First-principles data

Crystal  Space group  Theory  Remark  Net magnetic moment [μB per formula unit]
cubic MnGa  Pm$\bar{3}$m, #221  DFT-r2SCAN  another spin order may be lower  3.48
rhombohedral PbGaBr$_{3}$  R3c, #161  DFT-r2SCAN  -  0.00
CsCl-type CoSi  -  MS-B86bl  -  0.91
Hg3SnF6  C2/m  DFT-r2SCAN  -  0.00